Calculated properties

formula  symmetry  functional  result
HfZrS2Se2  P3m1  PBE+D3(BJ)  unit-cell volume 137.7 Å³; number of formula units Z 1; volume per atom 22.95 Å³
Au2PdIn  I4/mmm  GGA-PBEsol  unit-cell volume 136.7 Å³; number of atoms in the cell 8